Computed values

In15IrSi8O40 (P2, #3) by r2SCANh -> unit cell volume 899.2 Å³, number of atoms in the cell 64
Sc2Pd2Sn (R-3m, #166) by MACE-MPA-0 (machine-learned potential) -> unit cell volume (hexagonal axes) 279.1 Å³, number of formula units Z 3
Ba2SnF8 (C2/m) by GGA-PBEsol -> unit cell volume 398.7 Å³, number of atoms in the cell 22
Mo2N (dimolybdenum nitride) (R-3m, #166) by rev-vdW-DF2 -> unit cell volume (hexagonal axes, 9 atoms) 107.5 Å³, volume per atom 11.95 Å³
Ba2SrLa3Ca6 (I4mm, #107) by HSE -> unit cell volume (24 atoms) 1129 Å³
Li3Mn3SbO8 (C2/m) by GGA-PBEsol -> unit cell volume 313.0 Å³, number of atoms in the cell 30
Gd3SnC (Pm-3m) by r²SCAN -> unit cell volume (5 atoms) 121.0 Å³
Sr4As2O (I4/mmm, #139) by GGA-PBEsol -> unit cell volume (Z = 2) 373.8 Å³
HfTi3TaN5 (Imm2) by r²SCAN -> unit cell volume (Z = 2) 203.6 Å³
Tl(BF4)F (P-1) by r²SCAN -> unit cell volume 215.5 Å³, number of atoms in the cell 14
Ti3Mo3Al2 (R32, #155) by r²SCAN -> unit cell volume (hexagonal axes) 376.6 Å³, number of formula units Z 3
Rb2MoO4 (rubidium molybdate) (Fd-3m, #227) by r²SCAN -> unit cell volume (Z = 8) 1096 Å³, volume per atom 19.58 Å³
MoSe3 (molybdenum triselenide) (P6322, #182) by GGA-PBEsol -> unit cell volume 179.1 Å³, number of atoms in the cell 8
RbTl3Cu4O4 (Cm, #8) by r2SCAN+U -> unit cell volume (Z = 2) 472.1 Å³, volume per atom 19.67 Å³
Cs4BiTaCl12 (R-3m, #166) by GGA-PBE -> unit cell volume (hexagonal axes) 1998 Å³, number of atoms in the cell 54, volume per atom 37.00 Å³
U2V (P6/mmm, #191) by GGA-PBE -> unit cell volume 52.32 Å³, number of atoms in the cell 3